First-principles data

Within PBEsol+DMFT, HfTiPt2Se6Te2 [P1] is found to have an electronic heat capacity coefficient γ of 4.37 mJ/(mol K²).
Within DFT-PBEsol, In₂Pd [Fm3̄m] is found to have a lowest optical phonon at the zone centre (negative if imaginary) of 131.2 cm⁻¹, a mean linear thermal expansion coefficient at 300 K of 13.46 10⁻⁶/K, a mean Grüneisen parameter at 300 K of 1.941, a heat capacity at constant pressure at 300 K of 75.30 J/(mol K) and an entropy at 298.15 K of 126.99 J/(mol K).